DFT results

Q: What does DFT-HSE06 give for triclinic AuZrF₆ (P1̄, no. 2)?
A: The calculated electronic band gap is 3.20 eV.

Q: What does DFT-r2SCAN give for NbIr in contact with diamond(111)?
A: The interfacial energy is 3.46 J m⁻².

Task: estimate the DFT-r2SCAN result for VMo2Cr3 (Cmmm).
Answer: ħω_p (intraband, unscreened) 5.91 eV, smallest principal value of unscreened ħω_p 5.48 eV, lowest bulk plasmon energy 10.86 eV, solar absorptance at zero transmittance 39 %, visible light transmittance of a 10 nm film 11 % and hyperbolic spectral bandwidth Δ(ħω) 0.00 eV

Q: What does DFT-HSE06 give for Hf2TiSiC4 (P3m1) (at 4 GPa)?
A: The unit-cell parameter a is 3.380 angstrom, the unit cell dimension c is 10.89 angstrom, the crystallographic density D_x is 7.409 g/cm³, the nearest-neighbor distance averaged over all atoms is 2.005 angstrom, the shortest bond length from C to its first coordination sphere is 1.892 angstrom and the distance from carbon to the furthest atom in its first coordination sphere is 2.199 angstrom.

Task: estimate the r²SCAN+U+rVV10 result for Tl2VBr4F2 (I4/mmm).
Answer: VB1–VB2 splitting in the spin channel of the VBM 0.09 eV

Task: estimate the DFT-r2SCAN result for tetragonal TiVPt₁₄ (P4/mmm, no. 123).
Answer: net spin moment 0.00 μB/atom

Q: What does DFT-r2SCAN give for orthorhombic Y₆Mn₂In (Immm, no. 71)?
A: The partial DOS of Y 4d states at E_F per eV and Y atom is 0.81, the partial DOS of Mn 3d states at E_F per eV and Mn atom is 0.56, the partial DOS of In 5s states at E_F per eV and In atom is 0.014 and the partial DOS of In 5p states at E_F per eV and In atom is 0.29.

Task: estimate the HSE06+SOC result for conduction electrons in orthorhombic MgCuP (Pnma, no. 62).
Answer: thermoelectric power at 600 K and a carrier density of 1e+18 cm⁻³ -392 uV/K, thermoelectric power at 600 K and a carrier density of 1e+19 cm⁻³ -296 uV/K and thermoelectric power at 600 K and a carrier density of 1e+20 cm⁻³ -123 uV/K

Q: What does r²SCAN shifted to the HSE06 gap give for rhombohedral ScTa₆Cl₁₈ (R3̄, no. 148)?
A: The refractive index n (λ → ∞) is 2.33, the optical permittivity ε_opt is 5.43, the refractive index at 589 nm is 1.88 and the birefringence Δn at long wavelengths is 0.003.

Q: What does DFT-PBEsol give for neutral V(O) (next to 3 Si) in trigonal CdGa₂SiO₆ (P3̄m1, no. 164) (40-atom cell, μ_i = μ_i(pure element))?
A: The ΔE_f is 5.89 eV.

Experiment gives As2O3 (monoclinic, P21/c) a band gap of 4.0 eV.
Q: What does DFT-HSE06 give for cubic arsenic trioxide (As₂O₃) (I2₁3, no. 199)?
A: The calculated smallest valence-to-conduction band separation at the same k-point is 2.99 eV.

Q: What does DFT-r2SCAN give for tetragonal MoRh₄Pt₄ (I4/mmm, no. 139)?
A: The mean atomic volume is 14.5 Å3/atom.